crystal  space group  theory  remark  result
SrZrSb  No. 139  r2SCAN  -  cell volume V 357.3 Å³; number of formula units Z 4
ZrTe2  No. 164  r²SCAN+rVV10  -  cell volume V 93.12 Å³; number of atoms in the cell 3
KLi2As  Pmmn  PET-OMat-S (machine-learned potential)  -  cell volume V (Z = 2) 189.6 Å³; volume per atom 23.70 Å³
Zn7S6Se  No. 44  LDA  -  cell volume V 530.7 Å³; number of formula units Z 2
KZrSnF7  No. 63  r²SCAN+rVV10  -  cell volume V 692.8 Å³; number of atoms in the cell 40
SrSnBr4  P2/m  r²SCAN+rVV10  -  cell volume V (Z = 1) 211.1 Å³; volume per atom 35.19 Å³
Nb2V2GeSi  No. 99  PBEsol  -  cell volume V 88.28 Å³; number of formula units Z 1
NaHg2IO6  No. 148  r2SCAN  -  cell volume V (hexagonal axes, 30 atoms) 391.5 Å³; volume per atom 13.05 Å³
GaZrO4  No. 12  r2SCAN  -  cell volume V 596.6 Å³; number of atoms in the cell 48; volume per atom 12.43 Å³
Ru2ZrGe  No. 123  TM  -  cell volume V (4 atoms) 60.49 Å³
Cs4Fe2O5  C2/c  PBE+U  -  cell volume V (Z = 4) 1042 Å³
orthorhombic LaInO3  No. 62  r²SCANh  -  cell volume V (Z = 4) 279.4 Å³; volume per atom 13.97 Å³
alpha-CF4  No. 15  HSE06+D3  doubtful: two programs disagree under rVV10  cell volume V (20 atoms) 268.5 Å³
Rb4K2OTe2  I4/mmm  PBEsol  -  cell volume V 635.3 Å³; number of atoms in the cell 18; volume per atom 35.30 Å³
Al2SeS  No. 10  r2SCAN  -  cell volume V (8 atoms) 200.0 Å³
Ca2ZnAl3  No. 8  r2SCAN  -  cell volume V 264.2 Å³; number of formula units Z 2